DFT results

At the r2SCAN level, YPt4Zn (F-43m, no. 216) shows an energy above hull of 101 meV/atom, a cohesive energy of 5.53 eV/atom, a states at Fermi level of 0.33 per eV per atom, an unenhanced Sommerfeld coefficient of 4.74 mJ/(mol K²), a density of 14.71 g/cm³ and a formation energy with spin-orbit coupling of -0.789 eV/atom.

According to r2SCAN, CrRh5Zn4 (P4/mmm, no. 123) has an energy above hull of 17 meV/atom, a cohesive energy of 4.05 eV/atom, a states at Fermi level of 0.53 per eV per atom, an unenhanced Sommerfeld coefficient of 12.4 mJ/(mol K²) and a density of 10.3 g/cm³.

At the r2SCAN level, Ca3Pt7Si4 (C2/m, no. 12) shows an energy above hull of 43 meV/atom, a cohesive energy of 5.62 eV/atom, a states at Fermi level of 0.35 per eV per atom, an unenhanced Sommerfeld coefficient of 11.6 mJ/(mol K²), a density of 11.18 g/cm³ and a formation energy with spin-orbit coupling of -0.973 eV/atom.

At the r2SCAN level, ScZr5Rh6 (Cmmm, no. 65) shows an energy above hull of 62 meV/atom, a cohesive energy of 6.27 eV/atom, a states at Fermi level of 0.88 per eV per atom, an unenhanced Sommerfeld coefficient of 24.8 mJ/(mol K²) and a density of 8.84 g/cm³.

According to r2SCAN, Sc3PdGaAl2Ge2 (Amm2, no. 38) has an energy above hull of 6 meV/atom, a cohesive energy of 4.60 eV/atom, a states at Fermi level of 0.40 per eV per atom, an unenhanced Sommerfeld coefficient of 8.46 mJ/(mol K²) and a density of 5.40 g/cm³.

At the r2SCAN level, AgPuTiS4 (Imma, no. 74) shows an energy above hull of 13 meV/atom, a cohesive energy of 4.66 eV/atom, a states at Fermi level of 0.42 per eV per atom, an unenhanced Sommerfeld coefficient of 7.00 mJ/(mol K²), a density of 5.59 g/cm³ and a formation energy with spin-orbit coupling of -1.428 eV/atom.

According to r2SCAN, RuIr8 (I4/mmm, no. 139) has an energy above hull of 0.0 meV/atom, a cohesive energy of 7.06 eV/atom, a states at Fermi level of 0.72 per eV per atom, an unenhanced Sommerfeld coefficient of 15.21 mJ/(mol K²), a density of 21.41 g/cm³ and a formation energy with spin-orbit coupling of -0.039 eV/atom.

At the r2SCAN level, W3Cr13 (Amm2, no. 38) shows an energy above hull of 110 meV/atom, a cohesive energy of 4.22 eV/atom, a states at Fermi level of 0.16 per eV per atom, an unenhanced Sommerfeld coefficient of 6.1 mJ/(mol K²), a density of 9.51 g/cm³ and a formation energy with spin-orbit coupling of 0.115 eV/atom.

According to r2SCAN, K2MgZn3F12 (R-3m) has an energy above hull of 47 meV/atom, a cohesive energy of 3.64 eV/atom, a states at Fermi level of 0.27 per eV per atom, an unenhanced Sommerfeld coefficient of 11.3 mJ/(mol K²) and a density of 3.28 g/cm³.

At the r2SCAN level, Y2Ag3Sn (Fmmm) shows an energy above hull of 76 meV/atom, a cohesive energy of 3.77 eV/atom, a states at Fermi level of 0.57 per eV per atom, an unenhanced Sommerfeld coefficient of 7.98 mJ/(mol K²), a density of 7.49 g/cm³ and a formation energy with spin-orbit coupling of -0.417 eV/atom.

At the r2SCAN level, RbNiPu2S4 (Cmcm, no. 63) shows an energy above hull of 0.0 meV/atom, a cohesive energy of 4.69 eV/atom, a states at Fermi level of 0.34 per eV per atom, an unenhanced Sommerfeld coefficient of 6.32 mJ/(mol K²), a density of 6.55 g/cm³ and a formation energy with spin-orbit coupling of -1.708 eV/atom.

At the r2SCAN level, La3FeGa3Ge2 (P-62m, no. 189) shows an energy above hull of 141 meV/atom, a cohesive energy of 4.27 eV/atom, a states at Fermi level of 0.24 per eV per atom, an unenhanced Sommerfeld coefficient of 5.04 mJ/(mol K²) and a density of 6.80 g/cm³.

At the r2SCAN level, MgCuZn4 (Pmma, no. 51) shows an energy above hull of 68 meV/atom, a cohesive energy of 1.99 eV/atom, a states at Fermi level of 0.25 per eV per atom, an unenhanced Sommerfeld coefficient of 3.60 mJ/(mol K²) and a density of 6.61 g/cm³.

At the r2SCAN level, BaPdSn (P2_1/c, no. 14) shows an energy above hull of 0.0 meV/atom, a cohesive energy of 3.96 eV/atom, a states at Fermi level of 0.22 per eV per atom, an unenhanced Sommerfeld coefficient of 1.59 mJ/(mol K²), a density of 6.86 g/cm³ and a formation energy with spin-orbit coupling of -0.829 eV/atom.

According to r2SCAN+rVV10, Y6CTe2 (P21/c) has an energy above hull of 50 meV/atom, a cohesive energy of 5.13 eV/atom, a states at Fermi level of 0.74 per eV per atom, an unenhanced Sommerfeld coefficient of 15.75 mJ/(mol K²), a density of 5.57 g/cm³ and a formation energy with spin-orbit coupling of -0.821 eV/atom.

According to r2SCAN, RuIrGa2 (Fm-3m, no. 225) has an energy above hull of 0.0 meV/atom, a cohesive energy of 5.24 eV/atom, a states at Fermi level of 0.24 per eV per atom, an unenhanced Sommerfeld coefficient of 2.28 mJ/(mol K²), a density of 13.22 g/cm³ and a formation energy with spin-orbit coupling of -0.447 eV/atom.